First-principles data

We ran r2SCAN+rVV10 on RbCeZnSe3 in Cmcm, #63 and found that its field gradient Vzz (Rb) is -0.47 ×10²¹ V/m², its field gradient's asymmetry (Rb) is 0.23, its quadrupole coupling size (Rb) is 1.51 MHz, its highest NQR line (Rb) is 0.764 MHz, its field gradient Vzz (Zn) is -4.34 ×10²¹ V/m² and its field gradient's asymmetry (Zn) is 0.17. When Ba6Pd2N in P21/c is calculated with r2SCAN meta-GGA, the field gradient Vzz (N) is 0.82 ×10²¹ V/m², the field gradient's asymmetry (N) is 0.91, the quadrupole coupling size (N) is 0.404 MHz and the highest NQR line (N) is 0.395 MHz. We ran r2SCAN+rVV10 on NaSn2As2 in R-3m and found that its field gradient Vzz (Na) is -0.06 ×10²¹ V/m², its field gradient's asymmetry (Na) is 0.00, its quadrupole coupling size (Na) is 0.158 MHz, its highest NQR line (Na) is 0.079 MHz, its field gradient Vzz (Sn) is -4.61 ×10²¹ V/m² and its field gradient's asymmetry (Sn) is 0.00. We ran r2SCAN+rVV10 on Ca2RhB in R3m and found that its field gradient Vzz (Rh) is -0.23 ×10²¹ V/m², its field gradient's asymmetry (Rh) is 0.00, its field gradient Vzz (B) is 1.19 ×10²¹ V/m², its field gradient's asymmetry (B) is 0.00, its quadrupole coupling size (B) is 1.17 MHz and its highest NQR line (B) is 0.586 MHz. We ran r2SCAN meta-GGA on Ag3VS4 in Pmn21, #31 and found that its field gradient Vzz (V) is -0.28 ×10²¹ V/m², its field gradient's asymmetry (V) is 0.87, its quadrupole coupling size (V) is 0.352 MHz and its highest NQR line (V) is 0.069 MHz. We ran r2SCAN+rVV10 on CH4CsN3 (cesium guanidinate) in Pnma, #62 and found that its field gradient Vzz (Cs) is -1.40 ×10²¹ V/m², its field gradient's asymmetry (Cs) is 0.35, its quadrupole coupling size (Cs) is 0.116 MHz, its highest NQR line (Cs) is 0.025 MHz, its field gradient Vzz (C) is 2.90 ×10²¹ V/m² and its field gradient's asymmetry (C) is 0.55. When HfNi5 in P6/mmm is calculated with r2SCAN meta-GGA, the field gradient Vzz (Hf) is 25.7 ×10²¹ V/m², the field gradient's asymmetry (Hf) is 0.00, the quadrupole coupling size (Hf) is 2098 MHz and the highest NQR line (Hf) is 450 MHz. When Sr2Pd4In3Bi in P-4m2, #115 is calculated with r2SCAN meta-GGA, the field gradient Vzz (Sr) is -1.09 ×10²¹ V/m², the field gradient's asymmetry (Sr) is 0.04, the quadrupole coupling size (Sr) is 8.07 MHz, the highest NQR line (Sr) is 1.35 MHz, the field gradient Vzz (Bi) is -29.3 ×10²¹ V/m² and the field gradient's asymmetry (Bi) is 0.00.